Calculated properties

r²SCAN predicts that EuIrIn4 (Cmcm) has a maximum integrated spin magnetization within an atomic sphere of 6.83 μ_B.
r²SCAN predicts that Mg2CoIr5B2 (No. 127) has a maximum integrated spin magnetization within an atomic sphere of 2.30 μ_B and a stabilization energy of the best altermagnetic state over the best competing magnetic state of -66 meV per magnetic atom.
r²SCAN predicts that Ti2CoPt9 (P4/mmm) has a maximum integrated spin magnetization within an atomic sphere of 2.40 μ_B.
r²SCAN gives V12Ga3Sn (No. 47) a maximum integrated spin magnetization within an atomic sphere of 1.12 μ_B.